Computed values

With MACE-MPA-0 (machine-learned potential), we obtain for the neutral point defect V_Al in Al4Au8Y (space group P-1, triclinic) (26-atom supercell, elemental reference states) a defect formation energy of 1.0 eV.
With r2SCAN meta-GGA, we obtain for the neutral point defect Cd_i in Zn3CdS3Te (space group Cm, monoclinic) (32-atom supercell, elemental reference states) a defect formation energy of 2.7 eV.
With PET-OMat-S (machine-learned potential), we obtain for a neutral P vacancy (site 2 of 2) in Ga2Al2P3Sb (space group Amm2) (32-atom cell, from the pure elements) a defect formation energy of 3.5 eV.
With r2SCAN meta-GGA, we obtain for the neutral point defect V_N in α-NaFeO2-type HfSrN2 (in the nitrogen-rich limit) a defect formation energy of 2.6 eV.
Calculations on the neutral point defect V_Al in Al2Co (space group P4/mmm, tetragonal) (24-atom supercell, Al-rich conditions) with r2SCAN+rVV10 yield a defect formation energy of 2.3 eV.
Calculations on the neutral point defect Cu_In (14-fold site) in In2Cu5Ti (space group P4/mmm, tetragonal) (32-atom supercell, elemental reference states) with HSE06 hybrid DFT (remark: doubtful: it includes the strain energy of another functional's geometry) yield a defect formation energy of 0.4 eV.
Calculations on a neutral Nb vacancy in Nb5N6 (space group P63/mcm) (site 4d at 1/3 2/3 0, Nb-rich) with r2SCAN meta-GGA yield a defect formation energy of 1.4 eV.
Calculations on the neutral point defect V_W in 2H-WSeS (in the tungsten-rich limit) with r2SCAN+rVV10 yield a defect formation energy of 6.0 eV.
With HSE06 hybrid DFT, we obtain for the neutral point defect V_As in HgK2Cs2As2 (space group R-3m, rhombohedral) (28-atom supercell, elemental reference states) (remark: doubtful: it includes the strain energy of another functional's geometry) a defect formation energy of 2.2 eV.
Calculations on the neutral point defect Al_Co in Al3CoSc2 (space group P6_3/mmc, hexagonal) (36-atom supercell, elemental reference states) with PET-OMat-S (machine-learned potential) yield a defect formation energy of 0.5 eV.
With PET-MAD-S 1.6 (machine-learned potential), we obtain for a neutral In vacancy (12-fold site) in Sc2IrPtIn4 (space group Amm2) (24-atom cell, from the pure elements) a defect formation energy of 1.8 eV.
With HSE06 hybrid DFT, we obtain for the neutral point defect He_i in Zn3Mg5 (space group P6_3/mcm, hexagonal) (32-atom supercell, elemental reference states) (remark: doubtful: it includes the strain energy of another functional's geometry) a defect formation energy of 1.4 eV.
Calculations on a neutral Te-on-Se antisite (site 6 of 6) in Hf2Se3Te (space group P3m1) (36-atom cell, from the pure elements) with rMS-RPBEl (remark: doubtful: it includes the strain energy of another functional's geometry) yield a defect formation energy of 0.9 eV.
With GGA-PBEsol, we obtain for the neutral point defect Pd_Sn (4-fold site) in Sn3Pd4SrBa2 (space group P-4m2, tetragonal) (30-atom supercell, elemental reference states) a defect formation energy of 1.2 eV.
With r2SCAN meta-GGA, we obtain for a neutral Na vacancy in NaLa(SO4)2 (space group P-1) (Na-rich) a defect formation energy of 6.0 eV.
With GGA-PBEsol, we obtain for the neutral point defect V_Zr (site 3 of 6) in Zr2CN (space group P3m1, trigonal) (36-atom supercell, elemental reference states) a defect formation energy of 6.5 eV.